First-principles data

compound, symmetry, method, result
Lu(CH3ON)2(HCO2)3, C2, DFT (r2SCAN), valence-band hole effective mass at an angle of 14° to the reciprocal axis c* 2.0 m_e; hole mass along the b-axis 6.3 m_e; effective hole mass along a direction 14° from the a axis 9.9 m_e
BiCrUO6, P-31c, r2SCAN+U, mh* (ab plane) 25 m_e; mh* (∥ c) 8.6 m_e
Nb2Ni3Se8, Pbam, DFT (r2SCAN), "a-axis hole mass mh,a 1.3 m_e; mh* (∥ c) 1.5 m_e; hole mass along the b-axis 2.5 m_e"
Nb2Co2InSb, I-42d, DFT (r2SCAN), mh* (ab plane) 0.39 m_e; mh* (∥ c) 1.8 m_e
Cd(NH3)2I2, C2/m, r2SCAN+rVV10, "mh* (∥ c) 0.51 m_e; hole mass along the b-axis 1.9 m_e; a-axis hole mass mh,a 4.0 m_e"
Hg-1201, P4/mmm, DFT (r2SCAN), mh* (ab plane) 0.33 m_e
YInGa2Br6, R3, r2SCAN+rVV10, mh* (ab plane) 0.87 m_e; mh* (∥ c) 8.0 m_e
RbKFe2Cl8, C2/m, r2SCAN+U+rVV10, effective hole mass along a direction tilted 9° from the normal to the b–c plane 2.2 m_e; hole mass along the b-axis 4.2 m_e; mh* (9° from c) 10 m_e
AlVO3, Pnma, r2SCAN+U, "a-axis hole mass mh,a 4.0 m_e; hole mass along the b-axis 4.7 m_e; mh* (∥ c) 8.6 m_e"
Cu2InBSe4, I-4, DFT (r2SCAN), mh* (ab plane) 1.1 m_e; mh* (∥ c) 0.93 m_e
Ba2Zn(PO4)2, C2/m, DFT (r2SCAN), hole mass along the b-axis 1.2 m_e; effective hole mass along a direction 3° from the a axis 2.3 m_e; valence-band hole effective mass at an angle of 3° to the reciprocal axis c* 8.8 m_e
C15H12N4, P-1, r2SCAN+rVV10, mh* (3° from c) 2.8 m_e; effective hole mass along a direction tilted 5° from the normal to the b–c plane 19 m_e
monocalcium silicate, C2/m, DFT (r2SCAN), effective hole mass along a direction 2° from the a axis 1.9 m_e; hole mass along the b-axis 6.1 m_e; valence-band hole effective mass at an angle of 2° to the reciprocal axis c* 14 m_e
Bi3NbO7, P-1, DFT (r2SCAN), m*h (22° off [110]) 0.65 m_e; m*h (16° off [011]) 1.6 m_e; m*h (12° off [1−11]) 2.3 m_e
C20H14CuN10O14S4, P-1, r2SCAN+rVV10, hole effective mass at 12° from the b axis 4.7 m_e; effective hole mass along a direction tilted 12° from the normal to the b–c plane 15 m_e; valence-band hole effective mass at an angle of 4° to the reciprocal axis c* 32 m_e
KNi2O4, P-1, r2SCAN+U, effective hole mass along a direction 4° from the a axis 2.2 m_e; hole effective mass at 9° from the b axis 11 m_e
Tl2PbHfS4, C2/c, r2SCAN+rVV10, effective hole mass along a direction tilted 5° from the normal to the b–c plane 0.25 m_e; hole mass along the b-axis 0.51 m_e; mh* (5° from c) 0.64 m_e
zircon dysprosium orthovanadate, -, DFT (r2SCAN), mh* (ab plane) 3.5 m_e; mh* (∥ c) 6.8 m_e
Tl2InVBr6, P-1, r2SCAN+U+rVV10, m*h (13° off [11−1]) 1.0 m_e; m*h (14° off [1−10]) 1.3 m_e; mh* (10° from c) 2.1 m_e
YBiOSe2, P4/nmm, r2SCAN+rVV10, mh* (ab plane) 0.13 m_e; mh* (∥ c) 23 m_e
CsSc(SeO3)2, Pnma, DFT (r2SCAN), "a-axis hole mass mh,a 7.9 m_e; mh* (∥ c) 12 m_e; hole mass along the b-axis 18 m_e"
Ba3SrPu2O9, C2/m, DFT (r2SCAN), "hole mass along the b-axis 2.1 m_e; hole effective mass mh* normal to the (001) plane 3.3 m_e; a-axis hole mass mh,a 26 m_e"
cobalt orthoarsenate, I-4, r2SCAN+U, mh* (ab plane) 13 m_e
K2CrHf2S6, C2/m, DFT (r2SCAN), "hole mass along the b-axis 3.1 m_e; a-axis hole mass mh,a 4.6 m_e"
Ag3ZrF7, Cm, DFT (r2SCAN), effective hole mass along a direction 4° from the a axis 4.4 m_e
alpha-quartz-type boron arsenate, -, DFT (r2SCAN), mh* (ab plane) 9.4 m_e; mh* (∥ c) 3.6 m_e
CsCuMnCl5, C2/c, r2SCAN+U+rVV10, valence-band hole effective mass at an angle of 14° to the reciprocal axis c* 0.77 m_e; effective hole mass along a direction 14° from the a axis 1.7 m_e; hole mass along the b-axis 4.0 m_e
Cs2HgPu3O12, C2/m, DFT (r2SCAN), valence-band hole effective mass at an angle of 18° to the reciprocal axis c* 2.4 m_e; effective hole mass along a direction 18° from the a axis 7.5 m_e; hole mass along the b-axis 7.6 m_e
AlPSe, P21/m, r2SCAN+rVV10, valence-band hole effective mass at an angle of 5° to the reciprocal axis c* 0.71 m_e; hole mass along the b-axis 1.1 m_e; effective hole mass along a direction 5° from the a axis 3.4 m_e
NaZnCrF6, P-31c, r2SCAN+U, mh* (ab plane) 24 m_e; mh* (∥ c) 43 m_e
Fr(NH3)NH2, Pnma, DFT (r2SCAN), "hole mass along the b-axis 4.5 m_e; mh* (∥ c) 11 m_e; a-axis hole mass mh,a 26 m_e"
RuOF2, P21/c, DFT (r2SCAN), hole mass along the b-axis 3.6 m_e; effective hole mass mh along the reciprocal axis a* 7.9 m_e; mh* (∥ c) 14 m_e